formula & symmetry & theory & total spin moment [μB per formula unit] \\
\hline
Sn4AuCs3 & P-4m2, #115 & DFT (r2SCAN) & 0.00 \\